First-principles data

Al3Ni2Sc5 (space group Cmcm, no. 63) by PBEsol -> phonon-limited resistivity at 300 K along the best direction 74.03 μΩ cm, ratio of the highest to the lowest resistivity by direction 1.66, phonon-limited resistivity at 77 K by Ziman's formula 14.35 μΩ cm, rise of the phonon-limited resistivity with temperature at 300 K 0.366 % per K, Drude lifetime of the electrons at 300 K 12.0 fs, plasma energy in PBEsol 2.11 eV